First-principles data

Ta₄Fe₂N (space group No. 227)
functional: r2SCAN
highest phonon frequency ω_max: 585 cm^-1
first moment of the normalized phonon density of states: 226 cm^-1
Debye temperature θ_D from the average phonon frequency: 434 K
maximum phonon gap: 260 cm^-1
zero-point energy correction: 42.1 meV atom⁻¹
isochoric specific heat capacity (298 K): 0.182 J/(g K)

Pd₇Se₂ (001) [P2₁/c]/SiGe (110) [F4̄3m] interface
functional: r2SCAN+rVV10
remark: this method failed a lab check: work of separation
ideal work of separation: 2.67 J/m2

Ca2AuO2Br (space group R-3m)
functional: r2SCAN
remark: doubtful
harmonic average of the effective mass of holes over crystal directions: 7.324 m_e

Ti₈GeSi₇ (space group No. 2)
functional: r2SCAN
Ti 3d orbital occupancy per atom: 3.1
centre of gravity of the occupied Ti 3d states with respect to the Fermi energy: -1.99 eV
Ge 4s orbital occupancy per atom: 1.3
centre of gravity of the occupied Ge 4s states with respect to the Fermi energy: -9.76 eV
Ge 4p orbital occupancy per atom: 3.0
centre of gravity of the occupied Ge 4p states with respect to the Fermi energy: -4.02 eV

RbBaAlF₆ (space group No. 163)
functional: r2SCAN + SOC
spin splitting of the valence band: 0.00 meV
valence-band spin-splitting strength α_v: 0.00 eV Å
conduction band spin-splitting energy: 0.00 meV
k-linear conduction-band spin-splitting coefficient: 0.00 eV Å

Ba₄AuTe₃ (space group No. 47)
functional: r2SCAN+rVV10
Te 5p orbital occupancy per atom: 5.4
centre of gravity of the occupied Te 5p states with respect to the Fermi energy: -3.04 eV

InAlS₃ (space group No. 36), electron carriers
functional: HSE06 + SOC
maximum power factor per unit relaxation time (PF/τ) for Seebeck magnitudes ≥ 100 μV/K at 300 K: 2.2 ×10¹⁰ W/(m K² s)

Sr₃P₃N₇ (space group No. 13)
functional: r2SCAN shifted to the HSE06 gap
long-wavelength refractive index: 2.04
clamped-ion dielectric permittivity ε(∞): 4.14
refractive index at 589 nm: 2.08
long-wavelength birefringence: 0.050
birefringence Δn at 589 nm: 0.056
V-number: 35

Ti₈NiCd₃ (space group No. 123)
functional: PET-OMat-S (machine-learned potential)
cell volume per atom: 18 Å³ per atom

Hg8Zn4Se6Te3S3 (space group Cm)
functional: LDA
remark: doubtful: it includes the strain energy of another functional's geometry
E_f: -0.3 eV/atom

gamma-manganese tetraphosphide, selenium-for-phosphorus substitution, Wyck. 4a, frac. coords. 0.2 0.25 0.44, most defect-favoring growth limit
functional: r2SCAN with HSE06 band edges
remark: further charges may be stable
defect formation energy at the valence band maximum (q = +1): 0.31 eV
defect formation energy at the valence band maximum (q = 0): 1.46 eV

Ag₂Ni₃F₈ (space group No. 12)
functional: r2SCAN+U
one-dimensional rms displacement of Ag atoms at 0 K: 0.047 angstrom
one-dimensional rms displacement of Ni atoms at 0 K: 0.043 angstrom
one-dimensional rms displacement of F atoms at 0 K: 0.063 angstrom

MgBeSe₂ (space group No. 122), aluminum-for-magnesium substitution, growth conditions giving the lowest defect formation energy
functional: r2SCAN with HSE06 band edges
remark: further charges may be stable
defect formation energy at mid-gap: -0.06 eV

V₆MnGa (space group No. 200)
functional: r2SCAN
DOS(E_F): 0.55 per eV per atom

Ni₃Bi (space group No. 139)
functional: PET-OMat-S (machine-learned potential)
cell volume per atom: 14 Å³ per atom

Nb (110) [Im3̄m]/SrTiN₂ (001) [P4/nmm] interface
functional: r2SCAN+rVV10
smallest cross-interface atomic separation: 2.11 angstrom
interface dipole: 3.46 eV

CuBe2 (space group Fd-3m), electrons
functional: r2SCAN + SOC
remark: The undoped crystal's own electrons and holes change the coefficient by 10 μV/K or more up to 10²¹ per cm³ at 300 K, up to 10²¹ at 600 K and up to 10²¹ at 900 K, and the second set's often at heavier doping and lower temperature too. Those values hang on the overlap, and on giving electrons and holes the same relaxation time. r2SCAN can close a real gap
900 K Seebeck coefficient when doped to 1e+18 carriers per cubic centimeter: -1 μV K⁻¹
900 K Seebeck coefficient when doped to 1e+19 carriers per cubic centimeter: -1 μV K⁻¹
900 K Seebeck coefficient when doped to 1e+20 carriers per cubic centimeter: -1 μV K⁻¹
900 K Seebeck coefficient when doped to 1e+21 carriers per cubic centimeter: -2 μV K⁻¹

Mg₂HfSn₂Se₈ (space group No. 78), interstitial copper
functional: r2SCAN+rVV10
volume change on inserting one Cu atom: 6.2 Å^3
Cu-induced change in net cell magnetic moment (one atom added): 0.00 Bohr magnetons

stannous sulfide (SnS) (space group No. 2), valence-band holes
functional: HSE06 + SOC
900 K Seebeck coefficient when doped to 1e+18 carriers per cubic centimeter: 578 μV K⁻¹
900 K Seebeck coefficient when doped to 1e+19 carriers per cubic centimeter: 400 μV K⁻¹
900 K Seebeck coefficient when doped to 1e+20 carriers per cubic centimeter: 215 μV K⁻¹
900 K Seebeck coefficient when doped to 1e+21 carriers per cubic centimeter: 78 μV K⁻¹

Ta₃Nb₂Ir (space group No. 65)
functional: r2SCAN
cell volume per atom: 17 Å³ per atom

In2SnTe (space group R3m), (0001) surface
functional: r2SCAN+rVV10
surface energy per unit area: 0.4 J/m2

CaAlCuS₃ (space group No. 63)
functional: MACE-MPA-0 (machine-learned potential)
lowest optical-branch frequency at the BZ center (negative for an imaginary mode): -82.73 cm^-1

Ti5GeSb2 (space group I4/mcm), (100) surface, ending in Ti over Sb
functional: r2SCAN
outward relaxation of surface Ti atoms relative to the slab center: -0.33 angstrom

Fm-3m TaC(100) on P213 CoSi(100)
functional: r2SCAN+rVV10
ideal work of separation: 2.84 J/m2
smallest cross-interface atomic separation: 1.99 angstrom
work function of TaC minus that of CoSi: -1.05 eV